{"compound": "trigonal Sn2Te3", "space_group": "No. 164", "method": "anisotropic Eliashberg theory in r²SCAN", "superconducting temperature by anisotropic Eliashberg theory in r2SCAN [K]": 2.3}
{"compound": "cubic AgAu7", "space_group": "No. 225", "method": "anisotropic Eliashberg theory in r²SCAN", "superconducting temperature by anisotropic Eliashberg theory in r2SCAN [K]": 0.0}